Formula	Symmetry	Method	Remark	Relative energy taking the P4/mmm atomic ordering with 33% unlike-species pairs as zero [meV/atom]
TiVNi2Si4	I4/mmm	RPA@PBEsol	doubtful: it includes the strain energy of another functional's geometry	-10.06